Simulation summary

1. Ga3Sb3Te4Se2 (space group P-1): DFT-r2SCAN unit cell volume 335.0 Å³, number of atoms in the cell 12
2. Mg2Rh4Sn3 (space group R-3m): DFT-r2SCAN cell volume (hexagonal axes, Z = 3) 463.0 Å³, volume per atom 17.15 Å³
3. MgLa2CrO6 (space group R-3): revTPSS cell volume (hexagonal axes, 30 atoms) 351.9 Å³, volume per atom 11.73 Å³
4. TlLuF6 (space group R-3): DFT-r2SCAN unit cell volume (hexagonal axes, Z = 3) 406.8 Å³
5. RbPaS3 (space group P6_3/mmc): r²SCAN+rVV10 unit cell volume (Z = 4) 616.4 Å³, volume per atom 30.82 Å³
6. WOsB3 (space group P6_3mc): DFT-r2SCAN cell volume V (Z = 2) 98.70 Å³
7. Zn2SiSeS3 (space group P1): DFT-PBEsol unit cell volume 141.7 Å³, number of formula units Z 1
8. Ti4SnN2O (space group Amm2): MACE-MPA-0 (machine-learned potential) unit cell volume (16 atoms) 191.0 Å³, volume per atom 11.94 Å³
9. BeB3O5F (space group Pc): DFT-r2SCAN conventional cell volume 157.8 Å³, number of formula units Z 2, volume per atom 7.890 Å³
10. TiNbW2N4 (space group Pmm2): MACE-MPA-0 (machine-learned potential) unit cell volume (Z = 1) 80.32 Å³
11. MgY2ScN (space group P4/mmm): AM05 cell volume 105.0 Å³, number of atoms in the cell 5
12. K3SbTe3 (space group R3m): DFT-PBEsol conventional cell volume (hexagonal axes, 21 atoms) 793.8 Å³
13. Co2NiPt (space group Pmma): DFT-r2SCAN volume of the conventional unit cell (8 atoms) 95.84 Å³
14. MgPb3S4 (space group P3m1): PET-OMat-S (machine-learned potential) unit cell volume 255.2 Å³, number of atoms in the cell 8, volume per atom 31.90 Å³
15. SiP2O7 (space group P6_3/m): DFT-HSE06 unit cell volume 234.2 Å³, number of atoms in the cell 20
16. YScAuAg (space group F-43m): rSCAN cell volume (Z = 4) 345.1 Å³
17. In2Ti2O7 (space group C2/m): DFT-r2SCAN cell volume (22 atoms) 301.2 Å³
18. NbW10Mo3As (space group P4/nmm): DFT-r2SCAN unit cell volume 480.3 Å³, number of atoms in the cell 30
19. InWO4 (space group Cmmm): MACE-MPA-0 (machine-learned potential) (remark: doubtful: it relaxed to a cell whose proportions differ from the given one's by over 8%) conventional cell volume 152.7 Å³, number of formula units Z 2
20. SrCdBiF (space group P4/nmm): DFT-r2SCAN unit cell volume (8 atoms) 197.0 Å³, volume per atom 24.62 Å³
21. CaSO4 (space group F-43m): SCAN unit-cell volume (24 atoms) 607.5 Å³, volume per atom 25.31 Å³
22. Sr2CaPd8Pt (space group R-3m): DFT-r2SCAN cell volume (hexagonal axes, Z = 3) 683.6 Å³, volume per atom 18.99 Å³
23. BaAu2SnSe3S (space group P1): DFT-r2SCAN cell volume V (Z = 1) 232.8 Å³
24. NbP (space group P6_3/mmc): DFT-r2SCAN unit-cell volume (Z = 4) 129.8 Å³